First-principles data

orthorhombic Ba2ZnAs2 in #72, p-type conduction by r2SCAN + spin-orbit coupling (remark: The undoped crystal's own electrons and holes change the coefficient by 10 μV/K or more up to 10¹⁹ per cm³ at 900 K, and the second set's often at heavier doping and lower temperature too. Those values hang on the gap, and on giving electrons and holes the same relaxation time. r2SCAN usually makes a gap too narrow. HSE06 gives these bands a gap of 1.11 eV) → Seebeck coefficient α for a doping density of 1e+18/cm³ at 300 K 622 μV K⁻¹, Seebeck coefficient α for a doping density of 1e+19/cm³ at 300 K 425 μV K⁻¹, Seebeck coefficient α for a doping density of 1e+20/cm³ at 300 K 238 μV K⁻¹, Seebeck coefficient α for a doping density of 1e+21/cm³ at 300 K 71 μV K⁻¹
cubic double perovskite Ba2CaMoO6, p-type conduction by r2SCAN + spin-orbit coupling → Seebeck coefficient α for a doping density of 1e+18/cm³ at 300 K 762 μV K⁻¹, Seebeck coefficient α for a doping density of 1e+19/cm³ at 300 K 563 μV K⁻¹, Seebeck coefficient α for a doping density of 1e+20/cm³ at 300 K 366 μV K⁻¹, Seebeck coefficient α for a doping density of 1e+21/cm³ at 300 K 177 μV K⁻¹
scheelite-type silver perrhenate, p-type conduction by r2SCAN + spin-orbit coupling (remark: The holes are so heavy that they may hop rather than move in bands, which the calculation assumes) → Seebeck coefficient α for a doping density of 1e+18/cm³ at 300 K 796 μV K⁻¹, Seebeck coefficient α for a doping density of 1e+19/cm³ at 300 K 598 μV K⁻¹, Seebeck coefficient α for a doping density of 1e+20/cm³ at 300 K 400 μV K⁻¹, Seebeck coefficient α for a doping density of 1e+21/cm³ at 300 K 201 μV K⁻¹
Sr4LaO(BO3)3 in Cm, electrons by r2SCAN + spin-orbit coupling → Seebeck coefficient α for a doping density of 1e+18/cm³ at 300 K -427 μV K⁻¹, Seebeck coefficient α for a doping density of 1e+19/cm³ at 300 K -234 μV K⁻¹, Seebeck coefficient α for a doping density of 1e+20/cm³ at 300 K -82 μV K⁻¹, Seebeck coefficient α for a doping density of 1e+21/cm³ at 300 K -22 μV K⁻¹
triclinic Na4P4O12·4H2O in #2, CB electrons by HSE06 + spin-orbit coupling → Seebeck coefficient α for a doping density of 1e+18/cm³ at 300 K -414 μV K⁻¹, Seebeck coefficient α for a doping density of 1e+19/cm³ at 300 K -222 μV K⁻¹, Seebeck coefficient α for a doping density of 1e+20/cm³ at 300 K -73 μV K⁻¹
hexagonal bismuth telluride chloride in #186, CB electrons by HSE06 + spin-orbit coupling → Seebeck coefficient α for a doping density of 1e+18/cm³ at 300 K -334 μV K⁻¹, Seebeck coefficient α for a doping density of 1e+19/cm³ at 300 K -151 μV K⁻¹, Seebeck coefficient α for a doping density of 1e+20/cm³ at 300 K -50 μV K⁻¹
double perovskite Ba2MgWO6 in Fm-3m, electrons by r2SCAN + spin-orbit coupling → Seebeck coefficient α for a doping density of 1e+18/cm³ at 300 K -640 μV K⁻¹, Seebeck coefficient α for a doping density of 1e+19/cm³ at 300 K -442 μV K⁻¹, Seebeck coefficient α for a doping density of 1e+20/cm³ at 300 K -249 μV K⁻¹, Seebeck coefficient α for a doping density of 1e+21/cm³ at 300 K -93 μV K⁻¹
rhombohedral erbium aluminum borate in #155, p-type conduction by HSE06 (remark: The holes are so heavy that they may hop rather than move in bands, which the calculation assumes) → Seebeck coefficient α for a doping density of 1e+18/cm³ at 300 K 832 μV K⁻¹, Seebeck coefficient α for a doping density of 1e+19/cm³ at 300 K 634 μV K⁻¹, Seebeck coefficient α for a doping density of 1e+20/cm³ at 300 K 436 μV K⁻¹, Seebeck coefficient α for a doping density of 1e+21/cm³ at 300 K 237 μV K⁻¹
baddeleyite-type niobium oxynitride in #14, CB electrons by HSE06 + spin-orbit coupling → Seebeck coefficient α for a doping density of 1e+18/cm³ at 300 K -531 μV K⁻¹, Seebeck coefficient α for a doping density of 1e+19/cm³ at 300 K -336 μV K⁻¹, Seebeck coefficient α for a doping density of 1e+20/cm³ at 300 K -169 μV K⁻¹, Seebeck coefficient α for a doping density of 1e+21/cm³ at 300 K -93 μV K⁻¹
trigonal GeAs4Te7 in #164, CB electrons by r2SCAN + spin-orbit coupling (remark: The undoped crystal's own electrons and holes change the coefficient by 10 μV/K or more up to 10¹⁸ per cm³ at 300 K, up to 10¹⁹ at 600 K and up to 10²⁰ at 900 K, and the second set's often at heavier doping and lower temperature too. Those values, of which some even have their sign reversed, hang on the gap, and on giving electrons and holes the same relaxation time. r2SCAN usually makes a gap too narrow) → Seebeck coefficient α for a doping density of 1e+18/cm³ at 300 K -177 μV K⁻¹, Seebeck coefficient α for a doping density of 1e+19/cm³ at 300 K -154 μV K⁻¹, Seebeck coefficient α for a doping density of 1e+20/cm³ at 300 K -113 μV K⁻¹
wurtzite-stannite Cu2CdSiSe4, CB electrons by r2SCAN + spin-orbit coupling (remark: The undoped crystal's own electrons and holes change the coefficient by 10 μV/K or more up to 10¹⁸ per cm³ at 900 K, and the second set's often at heavier doping and lower temperature too. Those values hang on the gap, and on giving electrons and holes the same relaxation time. r2SCAN usually makes a gap too narrow. HSE06 gives these bands a gap of 1.53 eV) → Seebeck coefficient α for a doping density of 1e+18/cm³ at 300 K -228 μV K⁻¹, Seebeck coefficient α for a doping density of 1e+19/cm³ at 300 K -81 μV K⁻¹, Seebeck coefficient α for a doping density of 1e+20/cm³ at 300 K -24 μV K⁻¹
KNbF6 in P42/mcm, holes by r2SCAN + spin-orbit coupling (remark: The holes are so heavy that they may hop rather than move in bands, which the calculation assumes) → Seebeck coefficient α for a doping density of 1e+18/cm³ at 300 K 782 μV K⁻¹, Seebeck coefficient α for a doping density of 1e+19/cm³ at 300 K 584 μV K⁻¹, Seebeck coefficient α for a doping density of 1e+20/cm³ at 300 K 387 μV K⁻¹, Seebeck coefficient α for a doping density of 1e+21/cm³ at 300 K 201 μV K⁻¹